Calculated properties

According to r2SCAN, amorphous Si-Y-O-N (cation ratio Si:Y = 65:35, N/(N+O) = 0.37) (remark: a learned potential made the glass) has a formation energy of -2.475 eV/atom.
According to r²SCAN+D3, amorphous Ge–Si–Se–S (38 at.% Ge, 14 at.% Si, 33.1 at.% Se and 14.9 at.% S) (remark: a learned potential made the glass) has a formation energy of -0.191 eV/atom.
According to r²SCAN+D3, amorphous Si–Sb–S (6 at.% Si, 10 at.% Sb and 84 at.% S) (remark: a learned potential made the glass; the network and its density may be an artifact of the potential) has a formation energy of -0.104 eV/atom.
At the r2SCAN level, amorphous Si92La8 oxide (remark: a learned potential made the glass) shows a formation energy of -2.967 eV/atom.